r2SCAN, of the electrons alone, at long wavelengths predicts that Rb$_{4}$Ba$_{5}$W$_{7}$O$_{28}$ (P-4) has an optical index n of 1.729 and an optical birefringence of 0.005.

r2SCAN, of the electrons alone, at long wavelengths gives Bi3ScO3F6 (R-3) an optical index n of 1.862 and an optical birefringence of 0.042.

r2SCAN, of the electrons alone, at long wavelengths predicts that KBH$_{4}$ (R3m) has an optical index n of 1.439 and an optical birefringence of 0.006. Experiment gives KBH4 (Fm-3m) a refractive index of 1.494.

r2SCAN, of the electrons alone predicts that NaCu3Te2 (C2/m) has an optical index n of 3.047.

r2SCAN, of the electrons alone, at long wavelengths gives Sr$_{4}$N$_{2}$IF (R-3m) an optical index n of 2.173 and an optical birefringence of 0.080.

r2SCAN, of the electrons alone, at long wavelengths predicts that Hf$_{2}$ZrS$_{6}$ (C2/m) has an optical index n of 2.680 and an optical birefringence of 0.887.

r2SCAN, of the electrons alone, at long wavelengths gives CaP2O6 (C2/c) an optical index n of 1.538 and an optical birefringence of 0.024. Measurements on CaP2O6 (tetragonal) find a refractive index of 1.588.

r2SCAN, of the electrons alone, at long wavelengths gives ordered Hf$_{0.5}$Ti$_{0.5}$O$_{2}$ (Cmm2) an optical index n of 2.278 and an optical birefringence of 0.099. Experimentally, Hf0.5Ti0.5O2 (orthorhombic, Pbcn) has a refractive index of 2.2 (film, at 550 nm, annealed, XPS Hf:Ti 0.38:0.62).

r2SCAN, of the electrons alone, at long wavelengths predicts that Li2SiN2 (I-42d) has an optical index n of 2.049 and an optical birefringence of 0.142.

PBEsol, of the electrons alone predicts that Li2Be2O3 (C2/m) has an optical index n of 1.694 and an optical birefringence of 0.099.

r2SCAN, of the electrons alone, at long wavelengths gives Pb$_{2}$CuIn$_{3}$Se$_{7}$ (Cm) an optical index n of 3.496 and an optical birefringence of 0.287.

r2SCAN, of the electrons alone, at long wavelengths predicts that Ca2IrH5 (I4mm) has an optical index n of 2.389 and an optical birefringence of 0.374.

r2SCAN, of the electrons alone, at long wavelengths predicts that TlReO$_{4}$ (P-4) has an optical index n of 1.840 and an optical birefringence of 0.002.